DFT results

[DFT-PBEsol] NaCuMnSe2 (Cm), +1.6% biaxial strain in the (001) plane: net magnetization = 0.0 Bohr magnetons per atom
[TASK] Al7P6As (R3m), neutral P vacancy (site 5 of 6), 56-atom cell (remark: doubtful): net spin magnetic moment per cell = 1 μB
[DFT-r2SCAN] Nb₅Cu₄Si₄ (No. 87) (remark: metallic, and in good metals electrons carry most of the heat): κel at 300 K from the Wiedemann–Franz relation = 21 W/(m K), bulk modulus divided by modulus of rigidity = 1.79, speed of sound (longitudinal) = 6.75 km s⁻¹, transverse elastic wave velocity vt = 3.82 km s⁻¹, mean acoustic wave velocity = 4.25 km s⁻¹, Debye temperature = 521 K, theoretical minimum κL = 1.4 W/(m K)
[r2SCAN+rVV10] C₂H₈FN₄O₄P (No. 9): ΔE_hull = 28 meV/atom, E_coh = 4.44 eV per atom, crystal density = 1.87 g/cm^3
[r2SCAN+U+rVV10 shifted to the HSE06 gap] CsTl₂TiBr₆ (No. 12): calculated E_onset − Eg = 1.08 eV, E_onset (direct absorption, α = 10/μm) = 3.85 eV, α at 589 nm (direct transitions only) = 0.00 per μm, ideal solar cell efficiency η (thickness L = 0.5 μm, direct absorption) = 1.2 %
[DFT-r2SCAN] Ni14GaSb (P4/mmm): density of states at the Fermi level with spin-orbit coupling = 1.13 per eV per atom
[DFT-r2SCAN] CaNi2Al3 (P6/mmm): L* = 76, a* value = 5, b* = 4, CIE 1976 a,b chroma = 6
[r2SCAN with HSE06 band edges] Y₃ScO₆ (No. 148), substitutional Mg on the Y site (remark: further charges may be stable): N_unpaired (q = +1) = 0.00, N_unpaired (q = 0) = 1, N_unpaired (q = -1) = 0.00
[DFT-r2SCAN] Al₃Ti₅N₉H₂ (No. 160): net magnetization = 0.0 Bohr magnetons per atom
[DFT-r2SCAN] Sn₄GeSi₃ (No. 25): minimum optical phonon frequency ω_min at the Γ point (imaginary modes negative) = 44.89 cm-1
[DFT-r2SCAN] Mg5Au6 (Immm): reflectance at a wavelength of 450 nm = 84 %, reflectance at a wavelength of 550 nm = 84 %, reflectance at a wavelength of 633 nm = 83 %, reflectance at a wavelength of 650 nm = 83 %
[DFT-r2SCAN] Hf₃NiPd₃As₄ (No. 6), T/K = 300 (remark: metallic, and in good metals electrons carry most of the heat; the lattice part leaves out scattering by electrons, so may be too high): phonon thermal conductivity along the a axis = 2.2 W/(m K), LTC along the b-axis = 3.3 W/(m K), κL along c = 3.0 W/(m K)
[SevenNet-0 (machine-learned potential)] AlCu (P6/mmm), +2.4% uniaxial strain along [1-100]: minimum optical phonon frequency ω_min at the Γ point (imaginary modes negative) = -89.23 cm-1
[r2SCAN with spin–orbit coupling] Rb2SiS3 (C2/m): SOC-corrected r2SCAN band gap = 3.25 eV
[HISS] Mn2Ni4PtPd (Pmmm), +2.25% biaxial strain in the (001) plane: calculated E_gap = 0.0 eV
[DFT-r2SCAN] CsK2AlF6 (P21/c): mean Bader atomic volume of cesium = 35.1 Å3, mean Bader atomic volume of potassium = 19.4 Å3, mean Bader atomic volume of aluminum = 3.0 Å3, mean Bader atomic volume of fluorine = 15.8 Å3